compound & space group & theory & volume per atom [Å³ per atom] \\
\hline
TiRhNiAl & P4mm & MACE-MPA-0 (machine-learned potential) & 13.5 \\